hexagonal WN(10-10) grown on tetragonal InGaSb2(001) [zincblende (100)] by r2SCAN+rVV10 (remark: this method failed a lab check: work of separation) => work of separation 0.53 J/m²
Zn7CdSe8 (No. 216), Zn interstitial by r2SCAN with HSE06 band edges (remark: further charges may be stable) => transition level above valence band (+2/0) 2.11 eV, transition level below conduction band (+2/0) 0.10 eV
Al20V2Sc (No. 227) by r2SCAN => field gradient Vzz (Sc) 0.00 ×10²¹ V/m², field gradient Vzz (V) -2.61 ×10²¹ V/m², field gradient's asymmetry (V) 0.00, quadrupole coupling size (V) 3.28 MHz, highest NQR line (V) 0.704 MHz
GaAs, defect pair of O substituting for As and O substituting for As by r2SCAN => lowest energy found relative to the nearest pair (charge +2, 5.67 Å apart) 0.58 eV
FeZn2SbO6 (No. 146) by r2SCAN+U and HSE06 => electronic permittivity 4.48, ionic permittivity 14.1, refractive index 2.12, birefringence 0.031, reflectance below the gap 0.128, electronic polarisability 13.6 Å³ per formula unit
Mn5TiP6O24 (No. 1) by r2SCAN+U => elastic constant (C11) 223 GPa, elastic constant (C12) 100 GPa, elastic constant (C13) 93.3 GPa, elastic constant (C22) 228 GPa, elastic constant (C23) 86.0 GPa, elastic constant (C33) 183 GPa
pyrochlore Os2Lu2O7 by r2SCAN => net magnetic moment 0.36 μB/atom
In2IrCa8 (No. 12) by r2SCAN => reflectance (450 nm) 51 %, reflectance (550 nm) 54 %, reflectance (633 nm) 57 %, reflectance (650 nm) 57 %